Experimentally, LiTaO3 (R3c) has a size of the birefringence of 0.006 (single crystal, at 589 nm). At the HSE06, on the structure from r2SCAN, of the electrons alone, at long wavelengths level, ilmenite-type LiTaO3 (R-3) shows an optical birefringence from the HSE06 hybrid functional of 0.293. According to GGA-PBEsol, orthorhombic ordered AlP0.25As0.75 (#38) has a formation energy per atom of -0.46 eV atom⁻¹.